Compound & Symmetry & System & Theory & Result \\
\hline
CdAlPSe & R3m & - & PET-MAD-S 1.6 (machine-learned potential) & B_0 65 GPa \\
CuFe2InSe4 & I-42m & - & r²SCAN & in-plane (ab) hole effective mass 0.94 m₀; m_h* (∥ c) 12 m₀ \\
TaCoP & Pnma & - & r²SCAN & Fermi-level DOS including spin-orbit effects 0.42 per eV per atom; E_coh (SOC) 5.97 eV atom⁻¹ \\
BaPdAuBi2 & P21/m & - & r2SCAN+rVV10 & number of electrons in occupied 6s states per Bi atom 1.8; centre of gravity of the occupied Bi 6s states with respect to the Fermi energy -11.07 eV; number of electrons in occupied 6p states per Bi atom 3.7; centre of gravity of the occupied Bi 6p states with respect to the Fermi energy -2.87 eV \\
hexagonal MoP (0001) grown on orthorhombic InPO4 (112), coincidence cell 2 & - & - & r2SCAN+rVV10 & shortest interatomic distance across the interface 2.09 Å; interfacial dipole shift -1.69 eV \\
KMgGaF6 & Imma & - & r2SCAN shifted to the HSE06 gap & index of refraction along a at a wavelength of 589 nm 1.38; refractive index for 589 nm light polarised parallel to the b-axis 1.37; n_c(589 nm) 1.38 \\
BaSnBr6 & C2/m & - & r2SCAN+rVV10 & conduction-band density-of-states effective mass 0.29 m₀; effective DOS N_c (T = 300 K) 3.9e+18 cm⁻³; energy separation between the two lowest conduction bands 3.90 eV; hole effective mass m_h* 1.4 m₀; valence-band density-of-states effective mass 1.6 m₀; N_V (300 K) 5.2e+19 cm⁻³ \\
LaAuAl4Ge2 & R-3m & - & r²SCAN & cell volume per atom 20.8 Å^3/atom \\
1T-HfS2 & P-3m1 & Ta on Hf's site, in the growth that favours it most & r2SCAN+rVV10 with HSE06 band edges & formation energy (E_F = E_g/2) 0.28 eV \\
Ba2Ga2SiO7 & P21 & - & r²SCAN & C44 52.2 GPa; C55 38.9 GPa; C66 39.7 GPa; C15 0.0 GPa; C25 -2.8 GPa; C35 1.7 GPa \\
Hg2In5Te2 & Cmce & - & r2SCAN+rVV10 & density ρ 8.15 g/cm^3; decomposition energy ΔE_d (compound minus competing phases) 84 meV atom⁻¹; cohesive energy 2.32 eV atom⁻¹; density of states at the Fermi energy 0.33 per eV per atom \\
Y2RhPt & Amm2 & - & r²SCAN & B_0 106 GPa \\
La2CoRhO6 & P21/c & - & r2SCAN+U & distance between the nearest rhodium and oxygen atoms 1.99 Å; distance between the nearest cobalt and oxygen atoms 2.04 Å; distance between the nearest lanthanum and oxygen atoms 2.42 Å \\
LuHI2 & P63/mmc & uniaxial strain ε = -0.8% along [11-20] & r2SCAN+D3(BJ) & strain-induced change in total energy 0.533 meV atom⁻¹; longitudinal stress in uniaxial tension (+) or compression (−) -0.699 GPa \\
Y6MgRu5 & Immm & Mössbauer signal from 99Ru nuclei & r²SCAN & ⟨δ⟩ relative to Ru metal -0.16 mm/s \\
Mg2GaPN4 & Pmn21 & - & r²SCAN & C11 333 GPa; C12 95.2 GPa; C13 79.4 GPa; C22 318 GPa; C23 107 GPa; C33 321 GPa \\